CoSbTe (P21/c) was studied in r2SCAN+rVV10, where its unit-cell volume equals 247.8 Å³ and its number of formula units Z equals 4.
RbFeW2O8 (P-3m1) was studied in PBE+U, where its unit-cell volume (12 atoms) equals 228.0 Å³ and its volume per atom equals 19.00 Å³.
SnBi (I-4m2) was studied in PBEsol, where its unit-cell volume (4 atoms) equals 119.9 Å³.
Within optB88-vdW, Na2HfCl4Br2 (I4/m) is found to have a unit-cell volume (18 atoms) of 495.1 Å³.
Within LDA, HgS (P3121) is found to have a unit-cell volume (Z = 3) of 119.8 Å³.
Li3NbS4 (P-43m) was studied in r2SCAN, where its unit-cell volume equals 223.1 Å³ and its number of formula units Z equals 1.
Within SevenNet-l3i5 (machine-learned potential), SrAu2Zn (R-3m) is found to have a unit-cell volume (hexagonal axes, Z = 3) of 289.0 Å³.
BaAuZn3 (I4mm) was studied in r2SCAN, where its unit-cell volume (Z = 2) equals 221.7 Å³.
Within r2SCAN, ScAl7O12 (Pc) is found to have a unit-cell volume (Z = 2) of 354.8 Å³ and a volume per atom of 8.870 Å³.
Within r2SCAN, NaTlO (Pmmn) is found to have a unit-cell volume (6 atoms) of 121.0 Å³.
Ni4Si (I4/m) was studied in r2SCAN, where its unit-cell volume (10 atoms) equals 104.1 Å³.
Within r2SCAN-L, CuAgIn4 (P4/mmm) is found to have a unit-cell volume of 138.3 Å³, a number of formula units Z of 1 and a volume per atom of 23.05 Å³.
Within PBEsol, Mo6B2Ge (P312) is found to have a unit-cell volume (9 atoms) of 131.9 Å³.
Ga3AlP3N (Pm) was studied in MACE-MPA-0 (machine-learned potential), where its unit-cell volume (8 atoms) equals 144.0 Å³.
Within PET-OMat-S (machine-learned potential), In2AuSb3 (Imm2) is found to have a unit-cell volume of 411.5 Å³, a number of formula units Z of 2 and a volume per atom of 34.29 Å³.
Sn2Se3Te (P-6m2) was studied in LDA, where its unit-cell volume equals 306.0 Å³ and its number of formula units Z equals 2.
Within MACE-MPA-0+D3(BJ) (machine-learned potential), M-YTaO4 (C2/c) is found to have a unit-cell volume (24 atoms) of 298.1 Å³.
Within PBE, β-Li2SO4 (P21/c) is found to have a unit-cell volume of 340.0 Å³ and a number of atoms in the cell of 28.
Within PBEsol+D3, cubic GaAs is found to have a unit-cell volume of 181.1 Å³ and a number of formula units Z of 4.
Within r2SCAN, InMo2S4 (R-3m) is found to have a unit-cell volume (hexagonal axes) of 415.0 Å³ and a number of formula units Z of 3.
Within BEEF-vdW, Pb4C3Ge (I-42m) is found to have a unit-cell volume of 366.9 Å³ and a number of atoms in the cell of 16.
Within r2SCAN, MgBeGeSiN4 (Pc) is found to have a unit-cell volume (Z = 2) of 158.6 Å³ and a volume per atom of 9.910 Å³.
Mo2CoB2 (Immm) was studied in r2SCAN, where its unit-cell volume (Z = 2) equals 101.3 Å³.
Th2NpO6 (P-3m1) was studied in r2SCAN+U, where its unit-cell volume (Z = 1) equals 128.2 Å³.